r2SCAN predicts that BaAu2Al2 [C2/c] has a stiffness matrix element C46 of 0.7 GPa.